Calculated properties

Q: What does HSE06 give for a Ga vacancy (V$_{Ga}$) in Lu$_5$GaS$_9$ (P-1, No. 2)?
A: The transition level above valence band (-1/-3) is 1.96 eV and the transition level below conduction band (-1/-3) is 0.80 eV.

Task: estimate the HSE06 result for the O self-interstitial (O$_{i}$) in Ag$_4$SiO$_4$ (P4$_2$/n, No. 86).
Answer: transition level above valence band (+1/0) 0.32 eV, transition level below conduction band (+1/0) 1.53 eV, transition level above valence band (0/-1) 1.29 eV and transition level below conduction band (0/-1) 0.56 eV

Task: estimate the PBE0 result for La on Zr's site next to Sr on Hf's site in HfZrO4 (Pc) (an ordered alloy) (remark: the host may rearrange around La_Zr–Sr_Hf(+2); the host may rearrange around La_Zr–Sr_Hf(+1)).
Answer: transition level above valence band (+2/+1) 0.84 eV

Q: What does r²SCAN+rVV10 with HSE06 band edges give for a F vacancy (V$_{F}$) in NbOF$_3$ (Cmcm, No. 63) (Wyckoff site 8g, x = 0.22, y = 0.29, z = 0.25) (remark: further charges may be stable)?
A: The transition level above valence band (+1/0) is 3.78 eV.